DFT results

cubic Cu3AsO4 in P-43m, #215, (331) surface, terminated by 2 Cu (out of Cu3As), with O and O beneath by r²SCAN → work function Φ 5.00 eV
YCu4Au in F-43m, (111) surface, ending in 3 Cu over Au by r²SCAN → work function Φ 4.25 eV
hexagonal Ho-Pt compound Ho7Pt3 in P63mc, #186, (10-10) surface by r²SCAN → work function Φ 2.99 eV
orthorhombic LaY2RhPd2Sn3 in Amm2, #38, (010) surface, 6.5 Å slab by HSE06 → work function Φ 3.20 eV
orthorhombic Th-Mo-Sn compound ThMoSn2 in Pnma, #62, (011) surface by r²SCAN+rVV10 → work function Φ 3.51 eV
cubic Ti-Ta-Ru compound TiTaRu2 in Fm-3m, #225, (211) surface by PBEsol → work function Φ 4.04 eV
TiCr2SiB4 in Pmmm, (001) surface by r²SCAN → work function Φ 5.04 eV
tetragonal Zr-Co-Zn compound Zr2Co2Zn in P4/mbm, #127, (310) surface by r²SCAN → work function Φ 3.91 eV
NbPt6Ni2, (100) film, about 11 Å thick (on the ordered crystal's own axes), with Pd for the outermost Pt by HSE06 → work function Φ 4.94 eV
monoclinic La-Ag-Al compound La8Ag2Al in C2/m, #12, (110) surface, 14.8 Å slab by PBEsol → work function Φ 2.84 eV
HfB2, (10-11) film, about 15 Å thick, with Zr for the outermost Hf by HSE12s → work function Φ 4.09 eV
rock-salt thulium antimonide, (111) surface, terminated by half a plane of Tm, with Sb beneath by r²SCAN+rVV10 → work function Φ 2.47 eV
orthorhombic MnB (manganese monoboride) in Cmcm, #63, (010) surface by r²SCAN → work function Φ 3.66 eV
cubic Mg-Hf-Pt-Zn compound MgHfPtZn in F-43m, #216, (110) surface, 4.5 Å slab by PBEsol → work function Φ 4.14 eV
tetragonal Zr-Ni-In compound Zr2Ni2In in P4/mbm, #127, (110) surface, terminated by 2 In, with Zr beneath by r²SCAN → work function Φ 4.49 eV
BaZnSb2 in Pnma, (410) surface by r²SCAN → work function Φ 3.77 eV
monoclinic Ti4CO5 in C2/m, #12, (100) surface, 6.1 Å slab by OFR2 → work function Φ 3.00 eV
Sc2CuGe2 in C2/m, (010) surface, 8.1 Å film by HSE06 → work function Φ 4.05 eV
SnP3 in R-3m, (10-11) surface, ending in SnP over 2 P by r²SCAN → work function Φ 4.67 eV
orthorhombic Pt-Pd-Al compound Pt2PdAl in Fmmm, #69, (001) surface, terminated by half a plane of PtPd, with PtAl beneath by r²SCAN → work function Φ 4.66 eV
monoclinic Ca2La3N4 (calcium lanthanum nitride) in C2/m, #12, (201) surface by r²SCAN → work function Φ 2.59 eV
half-Heusler TiNiSn in F-43m, (100) surface, ending in TiSn over Ni by r²SCAN → work function Φ 4.10 eV
tetragonal Cu2MnGaS4 (copper manganese gallium sulfide) in I-42m, #121, (110) surface, Cu2S2-terminated, with MnGaS2 beneath by r²SCAN → work function Φ 5.84 eV
tetragonal Er-Zr-Ta-Ru compound ErZr2TaRu4 in P4/mmm, #123, (113) surface by r²SCAN → work function Φ 3.77 eV
cubic Y-Ir-In compound Y4IrIn in F-43m, #216, (100) surface, terminated by half a plane of In, with Y beneath by r²SCAN → work function Φ 3.47 eV
orthorhombic Y-Th-Ir compound Y2ThIr in Pnma, #62, (010) surface by r²SCAN → work function Φ 2.83 eV
Fe5Co4Ge in R-3m, (0001) surface by r²SCAN → work function Φ 4.73 eV
MoCo in P4/mmm, (110) surface by r²SCAN → work function Φ 4.39 eV
orthorhombic Bi3TiO7 (bismuth titanium oxide) in C2221, #20, (111) surface, Ti-terminated, with O beneath by r²SCAN → work function Φ 5.31 eV
La9AlSn2 in P4/mmm, (101) surface, ending in half a plane of La over LaSn, 2 La and LaSn by r²SCAN → work function Φ 2.76 eV
hexagonal MgSc2N (magnesium scandium nitride) in P63/mmc, #194, (10-10) surface, 5.5 Å slab by PBEsol → work function Φ 3.21 eV
tetragonal W2MoGe2Si4 in I4mm, #107, (110) surface, 6.9 Å slab by rev-vdW-DF2 → work function Φ 4.54 eV